First-principles data

When Cu3MgAs4O14 (#1) is calculated with r2SCAN+U, the shear modulus is 40 GPa and the Young modulus is 102 GPa. When La2MgIr2 (Immm) is calculated with r²SCAN, the shear modulus is 18.3 GPa, the Young modulus is 51.7 GPa, the Poisson's ratio σ is 0.41, the crystal density is 9.90 g/cm^3, the bulk modulus B is 92.6 GPa and the elastic anisotropy (universal index) is 2.5.